DFT results

Q: What does r²SCAN give for tetragonal NbCoPd2 in I4/mmm, #139?
A: The unit-cell volume (Z = 2) is 116.4 Å³.

Task: estimate the r²SCAN result for tetragonal Mn2As in P4/nmm, #129.
Answer: unit cell volume 94.14 Å³, number of formula units Z 2 and volume per atom 15.69 Å³

Q: What does PET-OMAD-S (machine-learned potential) give for tetragonal WTeO6 in P4mm, #99?
A: The volume of the conventional unit cell is 114.2 Å³ and the number of formula units Z is 1.

Task: estimate the r²SCAN result for full-Heusler TiRu2Si.
Answer: volume of the conventional unit cell (16 atoms) 212.5 Å³ and volume per atom 13.28 Å³

Task: estimate the r²SCAN result for orthorhombic Ru4CoNi3 in Imm2, #44.
Answer: unit cell volume (16 atoms) 195.3 Å³

Q: What does DFT-LDA give for orthorhombic Ta2WVC4 in Pmm2, #25?
A: The unit cell volume is 82.31 Å³ and the number of atoms in the cell is 8.

Task: estimate the r²SCAN result for Hf4Zr3In in Immm.
Answer: unit cell volume (Z = 2) 359.8 Å³ and volume per atom 22.49 Å³

Task: estimate the HSE result for rhombohedral TiNb5C3 in R3, #146.
Answer: cell volume (hexagonal axes) 370.5 Å³, number of formula units Z 3 and volume per atom 13.72 Å³

Q: What does GGA-PBEsol give for rhombohedral CuSnNS in R-3m, #166?
A: The unit cell volume (hexagonal axes, Z = 6) is 354.8 Å³.

Task: estimate the PET-OMat-S (machine-learned potential) result for tetragonal NbCo4Ru5 in P4/mmm, #123.
Answer: conventional cell volume (Z = 1) 129.7 Å³ and volume per atom 12.97 Å³

Q: What does GGA-PBEsol give for tetragonal Ti4FeAu in P4/mmm, #123?
A: The volume of the unit cell is 90.22 Å³ and the number of formula units Z is 1.

Q: What does r2SCAN+rVV10 give for cubic Th3Ni3Sb4 in I-43d, #220?
A: The unit cell volume (Z = 4) is 878.8 Å³.

Task: estimate the r²SCAN result for Ca2AlO3Br in P4/nmm.
Answer: volume of the conventional unit cell (14 atoms) 208.9 Å³ and volume per atom 14.92 Å³

Task: estimate the r2SCAN+rVV10 result for monoclinic HfTa2SnSe8 in P2/m, #10.
Answer: cell volume V (Z = 1) 297.1 Å³

Q: What does PET-OMat-S (machine-learned potential) give for tetragonal Sr5Bi2OTe in P4/mmm, #123?
A: The unit-cell volume (Z = 1) is 306.7 Å³.

Task: estimate the r²SCAN result for orthorhombic CaMgPtIn in Amm2, #38.
Answer: unit-cell volume (Z = 4) 359.4 Å³

Q: What does MACE-MPA-0 (machine-learned potential) give for rhombohedral SrAl2B2Se7 in R32, #155?
A: The unit cell volume (hexagonal axes) is 1131 Å³ and the number of formula units Z is 3.

Task: estimate the PET-OMAD-S+D3(BJ) (machine-learned potential) result for monoclinic Ba3Sr3SSe3Te2 in Cm, #8.
Answer: cell volume (Z = 2) 780.9 Å³

Task: estimate the r2SCAN+U result for monoclinic Li2V(CO3)(PO4) in P21, #4.
Answer: unit-cell volume 261.8 Å³ and number of formula units Z 2

Task: estimate the r²SCAN result for orthorhombic LaCo6Ga6 in Immm, #71.
Answer: volume of the unit cell (26 atoms) 373.9 Å³

Q: What does GGA-PBEsol give for monoclinic Cu2CoCrO4 in C2/m, #12?
A: The unit-cell volume (Z = 2) is 160.4 Å³.

Q: What does SCAN+rVV10 give for monoclinic Bi2In2Te5S in Pm, #6?
A: The unit-cell volume is 311.4 Å³ and the number of formula units Z is 1.

Q: What does GGA-PBEsol give for tetragonal PbTiO3?
A: The unit-cell volume (5 atoms) is 62.93 Å³.

Q: What does PBE+U give for Ba2SrV3O9 in P1?
A: The unit-cell volume (30 atoms) is 393.3 Å³.